Simulation summary

Task: estimate the r²SCAN+rVV10 result for Ta3N2S2 (P63/mmc).
Answer: magnetic moment 0.0 μB/atom